{"compound": "Cu2RuO6", "space_group": "P321, No. 150", "method": "r²SCAN", "volume of the conventional unit cell (27 atoms) [Å³]": 264.3}
{"compound": "NiCu3Al", "space_group": "Cm, No. 8", "method": "MACE-MPA-0 (machine-learned potential)", "volume of the conventional unit cell [Å³]": 123.7, "number of atoms in the cell": 10}
{"compound": "Nb5Ni3", "space_group": "P4/mmm", "method": "r²SCAN", "volume of the conventional unit cell (8 atoms) [Å³]": 120.3}
{"compound": "W5N6", "space_group": "P6322, No. 182", "method": "r²SCAN", "volume of the conventional unit cell [Å³]": 231.0, "number of formula units Z": 2}